Computed values

At the Boltzmann equation in r2SCAN, with Zn's mass set to 200 level, ZnCu2GeTe4 (Pc) (temperature: 300, mass of: Zn, mass: 200.0) shows a wave-like tunneling fraction of the lattice thermal conductivity at 300 K from the Boltzmann transport equation in r2SCAN with the mass of one element altered of 1.63 %, a r2SCAN BTE 4ph share of heat-carrying phonon scattering at T = 300 K with mass substitution on one element of 11.2 %, a κ-weighted median phonon MFP at 300 K with mass substitution on one element (Boltzmann transport, r2SCAN meta-GGA) of 197.8 nm, a lattice thermal conductivity along the a axis at 300 K from the Boltzmann transport equation in r2SCAN with the atomic mass of one element changed of 4.99 W/m-K, a κl,b (300 K, BTE, r2SCAN, mass substitution on one element) of 4.51 W/m-K and a phonon thermal conductivity in the c direction at 300 K from the BTE with r2SCAN force constants and one element assigned a different mass of 4.73 W/m-K.